r2SCAN+rVV10 predicts that ZrY3Sb4 (No. 13) has a mean Bader basin volume (Y) of 16.6 Å³, a mean Bader basin volume (Zr) of 16.8 Å³ and a mean Bader basin volume (Sb) of 39.5 Å³.
r2SCAN+U gives ScMn2Ba3O9 (No. 164) a quadrupole coupling size (Sc) of 1.02 MHz and a highest NQR line (Sc) of 0.218 MHz.